Simulation summary

Task: estimate the r²SCAN result for Pd2La2Ca in R-3, #148.
Answer: cell volume (hexagonal axes, Z = 9) 1238 Å³

Task: estimate the PET-OMat-S (machine-learned potential) result for Mn2Co4PdPtNi8 in I-42m.
Answer: unit cell volume 371.5 Å³ and number of atoms in the cell 32

Q: What does r2SCAN+rVV10 give for K2VSbSeS4 in Pnma?
A: The volume of the unit cell is 1004 Å³ and the number of formula units Z is 4.

Task: estimate the r²SCAN result for Ni2La3B2N3 in I4/mmm, #139.
Answer: volume of the unit cell (20 atoms) 281.2 Å³

Q: What does PET-OMAD-S (machine-learned potential) give for Zn6Au3AgRh2 in I4mm, #107?
A: The volume of the unit cell (Z = 2) is 348.1 Å³.

Task: estimate the PBEsol result for Li2Se2AsPS2 in Pm, #6.
Answer: cell volume V (24 atoms) 459.7 Å³

Task: estimate the r²SCAN result for CrSr3N3 in P63/m, #176.
Answer: volume of the unit cell (14 atoms) 273.6 Å³

Task: estimate the r2SCAN+rVV10 result for Re2La3O9 in P-1, #2.
Answer: cell volume (Z = 2) 385.6 Å³

Q: What does PBEsol give for iron palladium in R-3m, #166?
A: The volume of the unit cell (hexagonal axes) is 79.86 Å³ and the number of atoms in the cell is 6.

Task: estimate the LDA result for CdHgTe2 in R3m, #160.
Answer: unit cell volume (hexagonal axes) 400.6 Å³ and number of formula units Z 3

Task: estimate the r²SCAN result for Lu2MgSnO6 in P21/c.
Answer: volume of the unit cell 232.4 Å³ and number of formula units Z 2

Task: estimate the r²SCAN result for indium antimonate in Cmcm, #63.
Answer: volume of the conventional unit cell 347.7 Å³ and number of formula units Z 4

Q: What does HSE06 give for Al3Cu2Ti in Pm, #6?
A: The unit-cell volume (6 atoms) is 86.42 Å³ and the volume per atom is 14.40 Å³.

Q: What does r2SCAN+rVV10 give for Bi2MnTeO14Se2 in P-31c, #163?
A: The unit-cell volume (Z = 2) is 554.8 Å³.

Q: What does SCAN give for FeZn in Pm-3m?
A: The cell volume is 25.17 Å³, the number of formula units Z is 1 and the volume per atom is 12.58 Å³.

Task: estimate the SevenNet-0+D3(BJ) (machine-learned potential) result for C11H20N2O3 in P1, #1.
Answer: cell volume V 291.9 Å³, number of atoms in the cell 36 and volume per atom 8.107 Å³

Q: What does r²SCAN give for V2SCl2 in R3m, #160?
A: The volume of the conventional unit cell (hexagonal axes, Z = 3) is 295.8 Å³.

Task: estimate the PBEsol result for Rb2Sb2Al2O7 in P-3m1, #164.
Answer: unit cell volume 234.8 Å³ and number of formula units Z 1

Task: estimate the r²SCAN result for CsSbBr6 in R-3, #148.
Answer: conventional cell volume (hexagonal axes, 24 atoms) 866.2 Å³

Task: estimate the r2SCAN+rVV10 result for In2LaRbBr6 in R3, #146.
Answer: conventional cell volume (hexagonal axes, 30 atoms) 1143 Å³ and volume per atom 38.09 Å³

Task: estimate the r²SCAN result for Ge5Si in Imm2, #44.
Answer: unit cell volume (Z = 2) 267.5 Å³

Task: estimate the PBE+U result for tavorite-type VPO4F.
Answer: volume of the unit cell (28 atoms) 345.2 Å³ and volume per atom 12.33 Å³

Q: What does r2SCAN+U give for WInSr2O6 in P21/c, #14?
A: The volume of the conventional unit cell (Z = 2) is 266.8 Å³.

Q: What does LDA give for 1T-manganese ditelluride?
A: The cell volume V (Z = 1) is 67.04 Å³.

Q: What does PET-OMAD-S+D3(BJ) (machine-learned potential) give for ordered Mg0.5Zn0.5SiP2 in Cm, #8?
A: The unit cell volume (16 atoms) is 307.9 Å³.

Q: What does r²SCAN give for YCo2B2 in Fddd?
A: The unit cell volume (40 atoms) is 475.6 Å³ and the volume per atom is 11.89 Å³.

Task: estimate the r²SCAN result for L21 MnFe2Si.
Answer: unit cell volume (Z = 4) 172.3 Å³ and volume per atom 10.77 Å³

Task: estimate the AM05 result for molybdenum in Im-3m, #229.
Answer: unit-cell volume (2 atoms) 30.63 Å³

Q: What does r²SCAN give for rubidium niobate in P4mm, #99?
A: The cell volume (Z = 1) is 81.10 Å³ and the volume per atom is 16.22 Å³.

Q: What does PBEsol give for hafnium silicate in F-43m, #216?
A: The unit cell volume is 554.7 Å³, the number of formula units Z is 4 and the volume per atom is 23.11 Å³.

Q: What does PBEsol give for silver antimony sulfide in R3m, #160?
A: The unit-cell volume (hexagonal axes, Z = 3) is 296.7 Å³.

Task: estimate the HSE06 result for Al2In2BAs3P2 in Cm, #8.
Answer: cell volume 431.2 Å³ and number of formula units Z 2